formula & symmetry & functional & result \\
\hline
RaAgF4 & I4/mcm & DFT-r2SCAN & Néel transition temperature 3.6 K; mean-field transition temperature T$_{MF}$ 5.4 K; θ$_{CW}$ -8.0 K; magnon bandwidth 4.4 meV; maximum spin-wave velocity 3.1 km/s; slowest spin-wave velocity v$_{sw}$ 1.1 km/s \\
orthorhombic TlCuZrF$_{7}$ & Cmcm & r2SCAN+U & modulus of the Cu atomic spin moment with SO coupling 0.83 μ_B \\